MACE-MPA-0 (machine-learned potential) gives LaO₃Sc (space group No. 15) a volume of the unit cell of 542.5 Å³ and a number of atoms in the cell of 40. r²SCAN+rVV10 gives Cs2CuSbCl6 (space group Fm-3m) a volume of the unit cell (40 atoms) of 1097 Å³ and a volume per atom of 27.43 Å³. MS-PBEl predicts that Cr₇Ge (space group No. 200) has a volume of the unit cell of 92.20 Å³ and a number of atoms in the cell of 8. HSE predicts that Ba₃As₂ (tribarium diarsenide) (space group No. 164) has a volume of the unit cell of 190.0 Å³, a number of atoms in the cell of 5 and a volume per atom of 38.00 Å³. r²SCAN gives PtGe2 (space group Pnnm) a volume of the unit cell of 106.2 Å³ and a number of atoms in the cell of 6. r²SCAN+D4 gives CsCl-type LiAg (space group Pm-3m) a volume of the unit cell of 30.61 Å³ and a number of atoms in the cell of 2. revPBE+D3 predicts that Hg3AsS4Cl (space group P63mc) has a volume of the unit cell of 421.2 Å³ and a number of atoms in the cell of 18. MACE-MPA-0 (machine-learned potential) gives Hg6S5Se (space group P3m1) a volume of the unit cell (12 atoms) of 333.2 Å³. BEEF-vdW gives AuCuIn2Te4 (space group I-4) a volume of the unit cell of 540.2 Å³, a number of formula units Z of 2 and a volume per atom of 33.76 Å³. HSE gives Al₆Hf₃Nb₃Pd₄ (space group No. 38) a volume of the unit cell of 558.5 Å³, a number of atoms in the cell of 32 and a volume per atom of 17.45 Å³. GGA-PBEsol gives Ge₄NbTi (space group No. 22) a volume of the unit cell (24 atoms) of 376.3 Å³. r²SCAN+rVV10 gives F₆NiZn (space group No. 14) a volume of the unit cell of 177.3 Å³, a number of atoms in the cell of 16 and a volume per atom of 11.08 Å³. r²SCAN predicts that Sc2Sn2O7 (space group C2/m) has a volume of the unit cell (22 atoms) of 318.6 Å³. r²SCAN gives InPaPt₆ (space group No. 123) a volume of the unit cell (Z = 1) of 136.5 Å³. revTPSS gives rhombohedral bismuth(III) iodide (space group No. 148) (remark: it relaxed far from the starting structure) a volume of the unit cell (hexagonal axes, 24 atoms) of 1362 Å³. r²SCAN+rVV10 predicts that Cs₃O₁₈Sb₅Zn₄ (space group No. 5) has a volume of the unit cell of 1057 Å³ and a number of atoms in the cell of 60.